r2SCAN+U run on Na4Fe5Ge7O24 [P1] finished: unit cell volume = 471.2 Å³, number of atoms in the cell = 40